Task: estimate the r2SCAN result for ZnMn4S8 (space group F-43m).
Answer: Zn-3d N(E_F) per eV per Zn atom 0.007, Mn-3d N(E_F) per eV per Mn atom 0.38 and S-3p N(E_F) per eV per S atom 0.31